1. ZrRhSb (space group F-43m), Sb vacancy, in the growth that favours it most: r2SCAN with HSE06 band edges formation energy ΔE$_f$ with the Fermi level at the center of the bandgap 3.87 eV
2. BBrO$_3$Pb$_2$ (space group P321, no. 150), Pm$_\text{Pb}$, in the growth that favours it most: r2SCAN with HSE06 band edges formation energy ΔE$_f$ with the Fermi level at the center of the bandgap 0.73 eV
3. GaPt$_2$SbZr$_2$ (space group I$\bar{4}$2d, no. 122), v$_\text{Zr}$, in the growth that favours it most: r2SCAN with HSE06 band edges formation energy ΔE$_f$ with the Fermi level at the center of the bandgap 2.95 eV
4. BaMg(CO3)2 (space group R-3c), K on Ba's site, in the growth that favours it most: r2SCAN with HSE06 band edges (remark: further charges may be stable) formation energy ΔE$_f$ with the Fermi level at the center of the bandgap -0.92 eV
5. Bi$_2$O$_{13}$P$_4$ (space group C2/c, no. 15), Mg$_\text{Bi}$, in the growth that favours it most: r2SCAN with HSE06 band edges (remark: further charges may be stable) formation energy ΔE$_f$ with the Fermi level at the center of the bandgap 0.79 eV
6. Ba$_4$In$_2$Se$_5$Te$_2$ (space group P4/mbm, no. 127), Ni$_\text{In}$, in the growth that favours it most: r2SCAN+rVV10 with HSE06 band edges formation energy ΔE$_f$ with the Fermi level at the center of the bandgap 0.63 eV
7. ZnP4 (space group P41212), Si on P's site, site 8b at 0.07 0.68 0.8, in the growth that favours it most: r2SCAN with HSE06 band edges formation energy ΔE$_f$ with the Fermi level at the center of the bandgap 0.79 eV
8. SnB4O7 (space group Pmn21), F on O's site, site 2a at 0 0.77 0.34, in the growth that favours it most: r2SCAN with HSE06 band edges formation energy ΔE$_f$ with the Fermi level at the center of the bandgap 1.57 eV